1. ZnGaPdLa [R3m]: optB88-vdW conventional cell volume (hexagonal axes, 12 atoms) 256.0 Å³
2. PdRb2F6 [P6_3mc]: DFT (r2SCAN) conventional cell volume 299.2 Å³, number of atoms in the cell 18
3. CuBS2 [I-42d]: PET-OMAD-S (machine-learned potential) conventional cell volume (16 atoms) 220.0 Å³
4. Ag2Ni [P-3m1]: vdW-DF2 conventional cell volume 51.88 Å³, number of formula units Z 1, volume per atom 17.29 Å³
5. OsKO3 [R-3m]: DFT (r2SCAN) conventional cell volume (hexagonal axes) 615.1 Å³, number of formula units Z 9, volume per atom 13.67 Å³
6. GaZn4Sc5 [P4/mmm]: DFT (r2SCAN) conventional cell volume (Z = 1) 184.9 Å³
7. Ca3CSe [P63mc]: DFT (r2SCAN) conventional cell volume (Z = 6) 840.3 Å³, volume per atom 28.01 Å³
8. AgCoTi4 [P4/mmm]: r2SCAN+rVV10 conventional cell volume 93.58 Å³, number of formula units Z 1
9. Gd2BiO2 [I4/mmm]: PET-OMat-S (machine-learned potential) conventional cell volume 213.5 Å³, number of atoms in the cell 10
10. Au3Rh3Ac4Y5 [R3]: DFT (r2SCAN) conventional cell volume (hexagonal axes, 45 atoms) 1264 Å³
11. InRh4Sr2Sb3 [P-4m2]: DFT (r2SCAN) conventional cell volume 220.1 Å³, number of atoms in the cell 10, volume per atom 22.01 Å³
12. Lu6TeO12 [R-3]: HSE06+D3 conventional cell volume (hexagonal axes) 735.3 Å³, number of formula units Z 3